Within HSE06+SOC, electrons in Cs2HgO2 in I4/mmm is found to have a S (300 K, doping 1e+18 cm⁻³) of -622 μV K⁻¹, a S (300 K, doping 1e+19 cm⁻³) of -424 μV K⁻¹, a S (300 K, doping 1e+20 cm⁻³) of -234 μV K⁻¹ and a S (300 K, doping 1e+21 cm⁻³) of -95 μV K⁻¹.

Within r²SCAN+SOC, p-type conduction in Mg₂TeS in I4̄2d is found to have a S (300 K, doping 1e+18 cm⁻³) of 649 μV K⁻¹, a S (300 K, doping 1e+19 cm⁻³) of 452 μV K⁻¹, a S (300 K, doping 1e+20 cm⁻³) of 270 μV K⁻¹ and a S (300 K, doping 1e+21 cm⁻³) of 133 μV K⁻¹.

Within r²SCAN+SOC, p-type conduction in BaZnCl₄ in Pbcn is found to have a S (300 K, doping 1e+18 cm⁻³) of 605 μV K⁻¹, a S (300 K, doping 1e+19 cm⁻³) of 408 μV K⁻¹, a S (300 K, doping 1e+20 cm⁻³) of 222 μV K⁻¹ and a S (300 K, doping 1e+21 cm⁻³) of 95 μV K⁻¹.

Within HSE06+SOC, n-type conduction in Ba₂ZnF₆ in Cmce is found to have a S (300 K, doping 1e+18 cm⁻³) of -423 μV K⁻¹, a S (300 K, doping 1e+19 cm⁻³) of -231 μV K⁻¹ and a S (300 K, doping 1e+20 cm⁻³) of -79 μV K⁻¹.